First-principles data

At the r²SCAN+rVV10 level, MgMnSe2 (P-4m2) (at 300 K) shows a median mean free path (MFP) of heat-conducting phonons of 160 nm, a median speed of heat-carrying phonons of 2.3 km s⁻¹ and a median τ_ph (heat carriers) of 69 ps.